Simulation summary

[r2SCAN meta-GGA] SmNaP4O12 (#14): electron effective mass along the b axis = 0.63 m_e, electron mass transverse to that direction = 0.60 m_e